When Ni3BBrO8 (R-3m) (start: HSE06) is calculated with DFT (HSE06), the E_g (HSE06 starting point for G₀W₀) is 2.41 eV.